{"formula": "Ti3PtP2", "sg": "Pmn21", "xc": "r2SCAN+rVV10", "unit-cell volume (Z = 2) [Å³]": 173.9}